First-principles data

formula  symmetry  functional  result
Ba3CaRe2O9  P-3m1  hybrid DFT (HSE06)  max abs(m) in Re atomic spheres 0.78 μB; max abs(m) in O atomic spheres 0.10 μB
MgMn4O4F6  P1  hybrid DFT (HSE06)  max abs(m) in Mn atomic spheres 3.31 μB